Simulation summary

At the r²SCAN+rVV10 level, KInI2 (P4/mmm) shows an electron density-of-states effective mass of 0.55 m0, an electron effective density of states (Nc) at 300 K of 1e+19 per cm³, an energy difference between the first and second conduction bands of 0.28 eV, an effective mass of holes of 0.27 m0, a hole density-of-states effective mass of 0.40 m0 and a valence band effective density of states N_v at 300 K of 6.4e+18 per cm³.
According to r²SCAN, CrZnMg2N4 (I-42m, No. 121) has an electron density-of-states effective mass of 1.2 m0, an electron effective density of states (Nc) at 300 K of 3.2e+19 per cm³, an energy difference between the first and second conduction bands of 0.66 eV, an effective mass of holes of 1.6 m0, a hole density-of-states effective mass of 5.8 m0 and a valence band effective density of states N_v at 300 K of 3.5e+20 per cm³.